Cd7S2Se3Te2 in R3m / PET-MAD-S 1.6+D3(BJ) (machine-learned potential) / volume of the conventional unit cell (hexagonal axes, Z = 3) 1217 Å³ / volume per atom 28.97 Å³
Ag4SF2 in P21/m / r2SCAN / volume of the conventional unit cell (14 atoms) 243.3 Å³